Calculated properties

1. Sn3WO6 in C2/c: HSE06 mass that the first step gives off as O2 5.0 %